PBEsol+D3(BJ) gives Ge at the P position (GeP) in PH4I (P4/nmm) (sublattice concentration 1/8) (remark: doubtful: the moment doesn't fit the electron count, so bands are partly filled on this k-mesh) a total magnetic moment per cell of 0.850 Bohr magnetons and a maximum site-projected spin moment of 0.090 Bohr magnetons.
r2SCAN+rVV10 predicts that NbCu3Te2Se2 (Cmm2) has a modulus of elasticity in shear of 26.0 GPa, a modulus of elasticity of 64.1 GPa, a negative ratio of transverse to axial strain of 0.24, a mass density of 6.05 g/cm³, a B of 40.1 GPa and an AU of 0.10.
r2SCAN+rVV10 predicts that Fm-3m Co2FeAl(110) on F-43m BP(110) has a shortest interatomic distance across the interface of 2.06 angstrom and a dipole potential step across the interface of -0.52 eV.
r2SCAN+rVV10 gives Cmcm TaB(010) on I23 Bi12GeO20(100) a shortest interatomic distance across the interface of 1.87 angstrom and a dipole potential step across the interface of 1.60 eV.
DFT-r2SCAN gives Ni12Sr2Ge7 (P-6) an average Bader charge of Sr of 1.32 e, an average Bader charge of Ni of -0.15 e and an average Bader charge of Ge of -0.12 e.
DFT-r2SCAN gives La2Ti4O11 (C2/c) a Ti–O nearest-neighbor distance of 1.76 angstrom and a La–O nearest-neighbor distance of 2.40 angstrom.
r2SCAN+rVV10 gives NpEr2Cs2S6 (C2/m) a magnitude of the Np spin magnetic moment with spin-orbit coupling, excluding 4f moments of 2.80 Bohr magnetons.
SevenNet-0 (machine-learned potential) gives MgMnSi (P4/nmm) (remark: doubtful: it relaxed to a cell whose proportions differ from the given one's by over 8%) a VRH shear modulus G of 17.77 GPa, an E_VRH of 49.52 GPa, a C11 of 99.99 GPa, a C12 of 41.83 GPa, a C13 of 83.25 GPa and a C33 of 157.6 GPa.